First-principles data

compound & space group & case & method & result \\
\hline
ordered In0.5Al0.5N & Pmn2_1 & neutral In on the Al site (In_{Al}) (site 2 of 2), supercell size: 32 atoms, reference: pure elements & MACE-MPA-0+D3(BJ) (machine-learned potential) & defect formation enthalpy ΔH_f 3.0 eV \\
Ti5Al2C3 & R-3m & - & r²SCAN & interband ε_2 at 3 eV 16; interband ε_2 at 5 eV 11 \\
intermetallic MnIr5 & Cm & - & r²SCAN & shear modulus 145 GPa; E 375 GPa; Poisson's coefficient ν 0.30; volumetric mass density 19.9 g/cc; bulk modulus of elasticity 306 GPa; universal elastic anisotropy (A_U) 0.36 \\
intermetallic LaLuIr4 & F-43m & - & r²SCAN & formation energy from the elements -0.8 eV per atom \\
stannous sulfide (SnS) & Cmc2_1 & electrons in the conduction band & r2SCAN with spin–orbit coupling & Seebeck coefficient at 900 K and a carrier concentration of 1e+18 cm⁻³ -572 uV/K; Seebeck coefficient at 900 K and a carrier concentration of 1e+19 cm⁻³ -381 uV/K; Seebeck coefficient at 900 K and a carrier concentration of 1e+20 cm⁻³ -216 uV/K; Seebeck coefficient at 900 K and a carrier concentration of 1e+21 cm⁻³ -111 uV/K \\
Ca2PtCu & Amm2 & - & r²SCAN & interband ε_2 at 3 eV 7.3; interband ε_2 at 5 eV 4.7 \\
K3ZnFe2F9 & C2 & - & r2SCAN+U & largest on-site spin moment (sphere-integrated) 3.43 μ_B; average spin splitting in the highest 1 eV of occupied states 0.012 eV; mean spin-splitting energy over the first 1 eV of the unoccupied bands 0.036 eV; energy change from the most favourable altermagnetic order to the most favourable competing order 0.9 meV per magnetic atom \\
Sr8IrPd2 & C2/m & - & r2SCAN+rVV10 & plasma energy 2.22 eV; v_F,rms 3.83 ×10⁵ m/s; bulk resistivity × electron mean free path 41.7 ×10⁻¹⁶ Ω m²; plasma frequency along the direction where it is lowest 1.60 eV; ħω_p (max) 2.68 eV; ρ_0λ along the best axis 32.0 ×10⁻¹⁶ Ω m² \\